DFT results

Formula	Space group	Theory	Result
Pt5CdSi	#123	optB88-vdW	cell volume V (7 atoms) 114.8 Å³; volume per atom 16.41 Å³
CdFeF4	#88	r2SCAN+U	cell volume V (24 atoms) 299.3 Å³
SbNbTe4	#187	PBE+D3(BJ)	cell volume V 165.7 Å³; number of formula units Z 1
Li6UO6	R-3m	PBEsol+U+SOC	cell volume V (hexagonal axes) 445.0 Å³; number of atoms in the cell 39; volume per atom 11.41 Å³